Computed values

Task: estimate the DFT (r2SCAN) result for Sc2RhZn [Pmma].
Answer: R at λ = 450 nm 38 %, R at λ = 550 nm 44 %, R at λ = 633 nm 52 % and R at λ = 650 nm 54 %

Task: estimate the DFT (r2SCAN) result for monoclinic MgGa$_{6}$Sn$_{2}$ [C2/m].
Answer: R at λ = 450 nm 86 %, R at λ = 550 nm 86 %, R at λ = 633 nm 86 % and R at λ = 650 nm 86 %

Task: estimate the DFT (r2SCAN) result for monoclinic Zn$_{4}$Ga$_{5}$Al$_{2}$ [C2/m].
Answer: R at λ = 450 nm 84 %, R at λ = 550 nm 83 %, R at λ = 633 nm 83 % and R at λ = 650 nm 83 %

Q: What does DFT (r2SCAN) give for tetragonal EuAu$_{2}$Si$_{2}$ [I4/mmm]?
A: The R at λ = 450 nm is 48 %, the R at λ = 550 nm is 45 %, the R at λ = 633 nm is 44 % and the R at λ = 650 nm is 44 %.

Task: estimate the DFT (r2SCAN) result for ZrPd7Al2 [I4/mmm].
Answer: R at λ = 450 nm 58 %, R at λ = 550 nm 63 %, R at λ = 633 nm 59 % and R at λ = 650 nm 59 %

Task: estimate the r2SCAN+rVV10 result for tetragonal La$_{4}$SiAs$_{2}$ [I$\bar{4}$2d].
Answer: R at λ = 450 nm 40 %, R at λ = 550 nm 33 %, R at λ = 633 nm 34 % and R at λ = 650 nm 37 %

Task: estimate the DFT (r2SCAN) result for orthorhombic La$_{2}$Pd$_{3}$Ga$_{5}$ [Ibam].
Answer: R at λ = 450 nm 45 %, R at λ = 550 nm 48 %, R at λ = 633 nm 53 % and R at λ = 650 nm 55 %

Task: estimate the DFT (r2SCAN) result for monoclinic Ba$_{3}$Ag$_{4}$In$_{4}$ [C2/m].
Answer: R at λ = 450 nm 38 %, R at λ = 550 nm 57 %, R at λ = 633 nm 62 % and R at λ = 650 nm 63 %